Calculated properties

r²SCAN predicts that tetragonal YNi$_4$P$_3$ (space group P4/mmm) has an electric field gradient V$_{zz}$ at Y of -0.70 ×10²¹ V/m², a η$_Q$(Y) of 0.00, an electric field gradient V$_{zz}$ at Ni of 1.69 ×10²¹ V/m², a η$_Q$(Ni) of 0.93, an absolute value of eQV_zz/h at the nickel nucleus of 6.61 MHz and a highest Ni NQR frequency of 3.75 MHz.